DFT results

At the r²SCAN level, triclinic Ba2HfNbTe6 (barium hafnium niobium telluride) (P-1, no. 2) shows a unit cell volume of 1396 Å³ and a number of atoms in the cell of 40.